Task: estimate the r2SCAN+D3(BJ) result for ZnHgAl [P4/nmm, tetragonal].
Answer: volume of the conventional unit cell (Z = 2) 109.1 Å³

Q: What does optB88-vdW give for lacunar spinel GaMo4S8 [F-43m, cubic]?
A: The volume of the unit cell is 945.4 Å³ and the number of formula units Z is 4.

Q: What does vdW-DF3-opt2 give for Sr4N2Cl5 [Immm]?
A: The unit cell volume (22 atoms) is 532.6 Å³ and the volume per atom is 24.21 Å³.

Task: estimate the r2SCAN-L result for LuRh2PtB [P4/mmm, tetragonal].
Answer: cell volume V (Z = 1) 74.27 Å³

Task: estimate the GGA-PBEsol result for Hf4CN2 [I-4m2, tetragonal].
Answer: conventional cell volume (Z = 2) 186.2 Å³ and volume per atom 13.30 Å³

Q: What does r2SCAN meta-GGA give for CaAuBi2 [I4/mmm, tetragonal]?
A: The cell volume (16 atoms) is 430.4 Å³.

Task: estimate the Stillinger-Weber (force field) result for CdZnHg2Se3Te [Cm, monoclinic].
Answer: unit cell volume 448.1 Å³ and number of formula units Z 2

Task: estimate the MACE-MPA-0 (machine-learned potential) result for trilithium antimonide [Pm-3m, cubic].
Answer: cell volume V 74.86 Å³ and number of formula units Z 1